Simulation summary

r2SCAN+rVV10 predicts that the 155Gd Mössbauer effect in trigonal GdRhI [P-3m1] has a Gd Mössbauer isomer shift with respect to a source in SmPd3 of 0.37 mm/s, an electric quadrupole interaction parameter eQV_zz for gadolinium of -2.89 mm/s, a principal component of the electric field gradient at the gadolinium site of -6.57 ×10²¹ V/m² and a ηQ(Gd) of 0.01. r2SCAN+rVV10 predicts that the 155Gd Mössbauer effect in monoclinic C12H9GdN2O8 [Cc] has a Gd Mössbauer isomer shift with respect to a source in SmPd3 of 0.56 mm/s, an electric quadrupole interaction parameter eQV_zz for gadolinium of 2.05 mm/s, a principal component of the electric field gradient at the gadolinium site of 4.65 ×10²¹ V/m² and a ηQ(Gd) of 0.23.